DFT results

r²SCAN predicts that Mg3Rh2Pd in Cmmm has a bulk modulus of 121 GPa.

r²SCAN predicts that NpMn2 in Fd-3m has a bulk modulus of 67 GPa.

r²SCAN gives Sc3PdZn8 in R3m a bulk modulus of 100 GPa.

r²SCAN gives LaAgO2 in P63/mmc a bulk modulus of 99 GPa.